First-principles data

## KCr(SO4)2 in P-3
r2SCAN+U and HSE06 results
static dielectric constant: 6.5

## Sc9MgZr2 in P4/mmm, tetragonal
r²SCAN results
states at the Fermi level per eV per atom of its element (Sc 3d): 0.97
states at the Fermi level per eV per atom of its element (Zr 4d): 1.20

## Y2PtTe in R-3m, rhombohedral
r²SCAN results
calculated band gap: 0.00 eV

## Ti8InPbSn2 in Imm2, orthorhombic
DFT-LDA results
remark: doubtful: it includes the strain energy of another functional's geometry
formation energy: -0.26 eV/atom

## Ba2NdRuO6 in Fm-3m, cubic
r²SCAN results
electron density of states mass: 1.5 m_e
effective density of conduction states at 300 K: 4.4e+19 per cm³
distance to the next conduction band of its spin: 0.50 eV
hole mass: 2.7 m_e
hole density of states mass: 3.5 m_e
effective density of valence states at 300 K: 1.6e+20 per cm³

## BaMnCuAs2 in I-4m2
r²SCAN results
reflectance (450 nm): 34 %
reflectance (550 nm): 34 %
reflectance (633 nm): 31 %
reflectance (650 nm): 30 %

## InGa2B2As5 in R3m, at 1.5 GPa
SevenNet-0 (machine-learned potential) results
volume: 19.8 Å³/atom

## Li2HgBr4 in I-42m, tetragonal
GGA-PBEsol results
remark: without LO-TO splitting
highest zone-center phonon frequency: 320 cm-1